DFT results

Pd3AuTe8 in C2/m was studied in r²SCAN+rVV10, where its Pd-4d N(E_F) per eV per Pd atom equals 0.35, its Au-5d N(E_F) per eV per Au atom equals 0.24, its Te-5s N(E_F) per eV per Te atom equals 0.035 and its Te-5p N(E_F) per eV per Te atom equals 0.59.
Sr3Pd4Al7 in C2/m was studied in r2SCAN meta-GGA, where its Sr-4d N(E_F) per eV per Sr atom equals 0.48, its Pd-4d N(E_F) per eV per Pd atom equals 0.18 and its Al-3p N(E_F) per eV per Al atom equals 0.40.
Within r2SCAN meta-GGA, La2PtAu3Ga4 in P-4m2 is found to have a La-5d N(E_F) per eV per La atom of 0.85, a La-4f N(E_F) per eV per La atom of 0.089, a Pt-5d N(E_F) per eV per Pt atom of 0.35, an Au-5d N(E_F) per eV per Au atom of 0.11, a Ga-4s N(E_F) per eV per Ga atom of 0.042 and a Ga-4p N(E_F) per eV per Ga atom of 0.45.
La4IrPd in C2/c was studied in r2SCAN meta-GGA, where its La-5d N(E_F) per eV per La atom equals 1.14, its La-4f N(E_F) per eV per La atom equals 0.10, its Ir-5d N(E_F) per eV per Ir atom equals 0.19 and its Pd-4d N(E_F) per eV per Pd atom equals 0.098.